First-principles data

* Ga2TaO3 (Pc): DFT-r2SCAN cell volume V 1005 Å³, number of atoms in the cell 72
* Bi3 Cu1 O6 (P2/m): DFT-r2SCAN volume of the unit cell 146.0 Å³, number of formula units Z 1, volume per atom 14.60 Å³
* Hf3 N1 O1 (R3m): r2SCAN+D3(BJ)-ATM unit cell volume (hexagonal axes, 15 atoms) 207.0 Å³, volume per atom 13.80 Å³
* SnSb4Se4 (P-3m1): optB86b-vdW unit cell volume (9 atoms) 252.1 Å³